Computed values

- Y2W2C3 (space group C2/m): the Boltzmann equation for a metal (on r2SCAN's electron-phonon coupling, with PBEsol's spin-orbit correction) r2SCAN electron mean free path at 300 K, including any spin-orbit correction 13.8 nm, resistivity due to electron-phonon scattering at 300 K 23.81 uOhm cm, r2SCAN resistivity of a square wire of width 8 nm at 300 K, including any spin-orbit correction 50.0 uOhm cm, τ_Drude (300 K, r2SCAN, SOC-corrected where applicable) 26.2 fs, ratio of worst-direction to best-direction resistivity in r2SCAN, after any SOC correction 1.99, r2SCAN electron-phonon resistivity at 300 K in the lowest-resistivity direction, including any SOC correction 18.79 uOhm cm
- CuRhBa2 (space group P63/mmc): phonons alone in r2SCAN, at 300 K r2SCAN electron mean free path at 300 K, including any spin-orbit correction 27.6 nm, resistivity due to electron-phonon scattering at 300 K 23.26 uOhm cm